Computed values

- PbMnO(BO3) [Pnma]: r2SCAN+U root mean square displacement (RMSD) of B along the crystallographic a axis at 298 K 0.094 Å, b-axis RMS displacement of B at 298 K 0.076 Å, r.m.s. amplitude of thermal vibration of B along the c-axis at T = 298 K 0.084 Å, root mean square displacement (RMSD) of O along the crystallographic a axis at 298 K 0.115 Å, b-axis RMS displacement of O at 298 K 0.081 Å, r.m.s. amplitude of thermal vibration of O along the c-axis at T = 298 K 0.092 Å
- Ni3PtSi4 [P21/m]: r2SCAN root mean square displacement (RMSD) of Ni along the crystallographic a axis at 298 K 0.065 Å, b-axis RMS displacement of Ni at 298 K 0.076 Å, r.m.s. amplitude of thermal vibration of Ni along the c-axis at T = 298 K 0.067 Å, root mean square displacement (RMSD) of Pt along the crystallographic a axis at 298 K 0.058 Å, b-axis RMS displacement of Pt at 298 K 0.069 Å, r.m.s. amplitude of thermal vibration of Pt along the c-axis at T = 298 K 0.059 Å